Calculated properties

## tetragonal zinc lead selenide Zn₂PbSe₄ (I4̄2m, tetragonal)
GGA-PBEsol results
isotropic Poisson ratio (VRH): 0.264
longitudinal wave velocity of the polycrystalline aggregate: 2.949 km s⁻¹
polycrystalline transverse sound velocity: 1.670 km s⁻¹
Debye temperature from elastic wave velocities: 188.7 K

## rhombohedral Sb₂SnTe₄ (R3̄m, rhombohedral), neutral missing Sn atom, Sn-rich limit
r²SCAN+rVV10 results
formation enthalpy: 0.36 eV

## trigonal barium manganese molybdenum oxide BaMnMoO₆ (P312, trigonal)
r²SCAN+U shifted to the HSE06 gap results
threshold energy for direct absorption of 1 per micrometer: 3.46 eV
calculated absorption onset energy minus bandgap: 0.07 eV
threshold energy for direct absorption of 10 per micrometer: 3.93 eV
α_direct at λ = 589 nm: 0.00 per μm
ideal solar cell efficiency for a 0.5 μm thick absorber with direct absorption only: 1.4 %

## trigonal lithium calcium cerium chloride LiCaCeCl₆ (P3̄1c, trigonal)
r²SCAN+U results
depth of the opposite-spin VBM below the overall VBM: 1.89 eV
opposite-spin conduction band edge above the CBM: 0.85 eV

## monoclinic C₁₁H₁₄Cl₃NO₃ (P2₁, monoclinic)
r²SCAN+rVV10 results
occupation n_2p per C atom: 2.7
mean energy of the filled carbon 2p states measured from the valence band edge: -4.23 eV
occupation n_1s per H atom: 0.6
mean energy of the filled hydrogen 1s states measured from the valence band edge: -5.12 eV
occupation n_2p per O atom: 4.7
mean energy of the filled oxygen 2p states measured from the valence band edge: -2.84 eV

## triclinic Na₂SiO₂(OH)₂·4H₂O (P1̄, triclinic)
r²SCAN+rVV10 results
B/G ratio: 3.01
compressional wave velocity: 5.56 km s⁻¹
sound velocity vT (shear mode): 2.67 km s⁻¹
average acoustic velocity: 3.00 km s⁻¹
θD: 427 K
minimum lattice thermal conductivity: 1.4 W m-1 K-1

## B1 zinc selenide, (001) plane strained biaxially by +1%
r2SCAN meta-GGA results
lowest zone-center optical phonon frequency (negative if imaginary): -30.25 cm^-1

## Sc4TiMn2Ni (R-3m), double counting: fixed, bands: pbesol, kelvin: 600
PBEsol+DMFT at 600 K with a fixed double counting results
magnetic-ion PDOS normalized to the total DOS at the poorer DMFT gap edge (0 when the gap is absent or determined by a wide band): 0.00 %

## kesterite AgCuSe₄SnZn, Zn on the Cu site
HSE06 hybrid DFT results
(0/+1) thermodynamic transition level above the valence band edge: 0.79 eV
(0/+1) thermodynamic transition level below the conduction band edge: 0.00 eV

## tetragonal lanthanum zirconium iridium germanide La₂ZrIr₄Ge₃ (P4̄m2, tetragonal)
r2SCAN meta-GGA results
L* (CIELAB colour): 72
CIELAB a* (+ red, − green): -1
CIELAB b* (+ yellow, − blue): -2
C* value in CIELAB color space: 2

## monoclinic Ag₃Sb₄Te₈ (C2/m, monoclinic)
r²SCAN+rVV10 results
occupied Te 5s band center relative to the Fermi level: -11.23 eV
occupation n_5p per Te atom: 4.4
occupied Te 5p band center relative to the Fermi level: -2.80 eV

## orthorhombic barium iridium oxide Ba₅Ir₂O₁₀ (C222₁, orthorhombic)
r2SCAN meta-GGA results
vibrational Helmholtz free energy at 50 K: 48 meV per atom
vibrational Helmholtz free energy at 100 K: 44 meV per atom
vibrational Helmholtz free energy at 200 K: 28 meV per atom
vibrational Helmholtz free energy at 298 K: 3 meV per atom
vibrational Helmholtz free energy at 600 K: -114 meV per atom
vibrational Helmholtz free energy at 1000 K: -326 meV per atom